Simulation summary

Within r²SCAN, ZrNi₆Al in P4/mmm is found to have a total magnetic moment per atom of 0.1 μB per atom.
Within SG4, Ag2In2S3Te in C2 is found to have a heat of formation of -0.3 eV per atom.
C₁₈H₁₂N₄ in P1̄ (+1.5% biaxial strain in the (001) plane) was studied in rVV10, where its energy difference ΔE with respect to the unstrained lattice equals 0.225 meV per atom and its average in-plane stress (tensile positive) equals 0.207 GPa.
Within r²SCAN, Y₅Ir₂Au in I4/mcm is found to have a reflectance at a wavelength of 450 nm of 53 %, a reflectance at a wavelength of 550 nm of 55 %, a reflectance at a wavelength of 633 nm of 56 % and a reflectance at a wavelength of 650 nm of 57 %.
Within r2SCAN+rVV10 shifted to the HSE06 gap, C₆H₈KNO₄ in C2/c is found to have a n(589 nm) at 47° from the a axis of 1.70, a refractive index at 589 nm at 23° to the c axis of 1.74 and an index of refraction for b-polarized light (589 nm) of 1.78.
SrLaPt₂As₂ in P3̄m1 was studied in PBEsol, where its lowest optical phonon frequency at Γ (imaginary shown as negative) equals 39.36 1/cm, its phonon-limited basal-plane resistivity at 300 K equals 16.74 uOhm cm, its 300 K lattice-scattering resistivity along c equals 754.4 uOhm cm, its electron-phonon coupling constant λ equals 0.286 and its mean free path of electrons at 300 K equals 12.16 nm.
A (100)-cut slab of ZrIrSi (about 13 Å thick, with Ge for the outermost Si) was studied in PBEsol, where its WF equals 4.7 eV.
La₆Rh₂C in P2₁/c was studied in r²SCAN, where its electric field gradient Vzz at Rh equals 14.3 ×10²¹ V/m², its rhodium electric field gradient (EFG) asymmetry parameter equals 0.23, its electric field gradient Vzz at C equals -0.26 ×10²¹ V/m² and its carbon electric field gradient (EFG) asymmetry parameter equals 0.49.